First-principles data

compound & symmetry & case & theory & remark & lattice relaxation energy for hole capture by the 0 charge state [eV] & average vibrational quantum for hole capture by a center of charge 0 [meV] & S (Huang–Rhys, lower bound) for h⁺ capture at q = 0 & classical activation barrier to radiationless hole capture at a centre of charge 0 [eV] \\
\hline
tetragonal barium titanate & P4mm, No. 99 & iron-for-barium substitution & HSE06 & By its imaginary polar vibration the perfect crystal would distort at 0 K, and these numbers are for the undistorted form & 1.59 & 47 & 33.8 & 0.00 \\